First-principles data

According to PBEsol energies in the five-frequency model, solute Zr in host Cu (T = 244 °C, −1.5 GPa applied) (remark: positive pressure is hydrostatic tension) has an activation energy of the solute's diffusion of 1.68 eV.